Simulation summary

With DFT-r2SCAN, we obtain for Mo9Ge (molybdenum germanide) [P42/mmc, #131] a formation energy of 0.0 eV/atom.
With DFT-r2SCAN, we obtain for Ca7Sn6 intermetallic [Pnma, #62] a mean Bader basin volume (Ca) of 16.2 Å³ and a mean Bader basin volume (Sn) of 47.5 Å³.